Calculated properties

hexagonal lanthanum oxysulfide
functional: r2SCAN
dimensionless Fröhlich coupling strength for electrons: 2.32
polaron binding energy for electrons: 131 meV
electron-polaron mass m_pol: 1.6 m0
Fröhlich coupling constant α for holes: 3.14
E_b (hole polaron): 179 meV
polaron-renormalized hole effective mass: 4.1 m0

Au2O(SeO3)2 (Pba2, orthorhombic)
functional: r2SCAN+rVV10 shifted to the HSE06 gap
direct optical absorption onset E_onset at 1 μm⁻¹: 3.42 eV
computed absorption onset energy minus bandgap: 0.42 eV
direct optical absorption onset E_onset at 10 μm⁻¹: 4.00 eV
optical absorption coefficient for vertical transitions at a wavelength of 589 nm: 0.00 per μm
ideal solar cell efficiency η (thickness L = 0.5 μm, direct absorption): 2.0 %

Heusler Ir2MnAl
functional: r2SCAN
incompressibility: 237 GPa

Pd5SnSe (P4/mmm, tetragonal)
functional: r2SCAN
unscreened plasma energy of the conduction electrons: 4.36 eV
lowest principal unscreened plasma frequency: 4.21 eV
localised surface plasmon Q factor (−ε_1/ε_2) for 633 nm light: 0.38
absorptance averaged over the solar spectrum in the opaque limit: 40 %
T_vis of a 10 nm film: 27 %
bandwidth of hyperbolic dispersion: 0.00 eV

InxGa1−xAs (x = 0.8125)/GaAs1−xSbx (x = 0.4375) heterojunction on a (001) InP substrate
functional: HSE06 with spin–orbit coupling
conduction-band offset (second layer minus the first layer): 0.528 eV
valence-band offset (first layer minus the second layer): -0.259 eV
computed band gap E_g of the first layer: 0.421 eV
computed band gap E_g of the second layer: 0.690 eV

ZnGa12Al6 (R-3, rhombohedral)
functional: r2SCAN
interband ε_2 at 3 eV: 7.5
interband ε_2 at 5 eV: 1.6

Sr4Pt9Al24 (P-1, triclinic)
functional: r2SCAN
⟨q_Bader⟩(Sr): 1.25 e

U2OsC2 (I4/mmm), +3.6% biaxial strain in the (001) plane
functional: PBEsol
remark: without LO-TO splitting
maximum zone-center phonon frequency (no LO-TO splitting): 670 cm⁻¹

TiBr2Cl (Amm2, orthorhombic)
functional: r2SCAN+U+rVV10
separation of the two highest valence bands in the VBM spin channel: 0.00 eV

Nb2V3Al (P63/mmc, hexagonal)
functional: r2SCAN
unscreened plasma energy of the conduction electrons: 3.78 eV
lowest principal unscreened plasma frequency: 3.70 eV
energy of the lowest plasmon mode: 19.51 eV
localised surface plasmon Q factor (−ε_1/ε_2) for 633 nm light: 0.08
absorptance averaged over the solar spectrum in the opaque limit: 37 %
T_vis of a 10 nm film: 17 %

Sr5Ge2Po2 (Cmce)
functional: r2SCAN
incompressibility: 34 GPa

RbDy(SeO4)2 (P-3, trigonal)
functional: r2SCAN
EFG V_zz (Rb): 2.88 ×10²¹ V/m²
asymmetry parameter of the electric field gradient at Rb: 0.00
magnitude of C_Q(Rb): 9.29 MHz
position of the highest-frequency peak in the rubidium NQR spectrum: 4.65 MHz
EFG V_zz (Se): -6.71 ×10²¹ V/m²
asymmetry parameter of the electric field gradient at Se: 0.00

Li2MgSnCl6 (R3, rhombohedral)
functional: r2SCAN with spin–orbit coupling
valence-band spin-splitting energy: 3 meV
spin-splitting energy ΔE (CB): 5 meV
conduction band spin splitting parameter α_c: 0.17 eV Å

Pd5Al (P-62m, hexagonal)
functional: r2SCAN
computed band-gap energy: 0.00 eV

Sc3Mo/a-SiO2
functional: r2SCAN
remark: a learned potential made the glass
effective workfunction Φ_eff: 3.258 eV
Φ_m,vac (separated metal slab): 2.979 eV
unrelaxed work of adhesion: 3.384 J/m²

ordered Ge0.25Si0.75 (I-42d, tetragonal), under uniaxial strain of -1.5% in the [100] direction
functional: HSE06
V/N: 20.6 A^3/atom